Calculated properties

- TiGe2 (I4/mmm), at the lattice parameters of WGe2: SOGGA11 density of states within about 0.2 eV of the Fermi level 0.923 states/eV per atom, mean Fermi velocity 4.173 10⁵ m/s
- CdZnGeSiN4 (I-4): DFT (r2SCAN) net magnetic moment 0.00 μB/atom
- Ca2La2MgTi3O12 (P1): DFT (r2SCAN) (remark: without LO-TO splitting) highest zone-center phonon frequency 773 cm-1
- Fe14ZnSi (P4/mmm): r2SCAN + SOC magnetic hardness parameter 0.22, spin magnetisation 2.22 T
- Na4Cd2Si3O10 (C2/c): DFT (r2SCAN) shear modulus 34.2 GPa, Young's modulus 89.4 GPa, Poisson ratio 0.31, density 3.71 g/cm³, hydrostatic bulk modulus 75.4 GPa, universal anisotropy index 0.25; vs measured: density 3.71 g/cm³ (X-ray diffraction)
- Sc10Ga3Sb3 (P-62m): DFT (r2SCAN) shear modulus 58.3 GPa, Young's modulus 141 GPa, Poisson ratio 0.21, density 4.85 g/cm³, hydrostatic bulk modulus 78.7 GPa, universal anisotropy index 0.06
- tetragonal GeO2, vacant O site (Va_{O}): hybrid DFT (HSE06) (remark: further charges may be stable) transition level above valence band (+2/0) 2.56 eV, transition level below conduction band (+2/0) 1.19 eV
- WMo2S5Te (P3m1), (0001) plane strained biaxially by +1%: rVV10 volume 19.9 Å³/atom